Computed values

Calculations on NaH in P63/mmc with SevenNet-l3i5 (machine-learned potential) yield a unit-cell volume (Z = 2) of 56.21 Å³.

With DFT (r2SCAN), we obtain for PdNiPt10 in C2/m, no. 12 (remark: doubtful) a volume of the conventional unit cell of 363.3 Å³, a number of formula units Z of 2 and a volume per atom of 15.14 Å³.